copper zinc iron oxide (CuZn3Fe8O16) [C2] by r2SCAN+U → volume of the conventional unit cell 1201 Å³, number of atoms in the cell 112, volume per atom 10.72 Å³
potassium sodium telluride (KNaTe) [F-43m] by PET-MAD-S 1.6+D3(BJ) (machine-learned potential) → unit cell volume (Z = 4) 454.2 Å³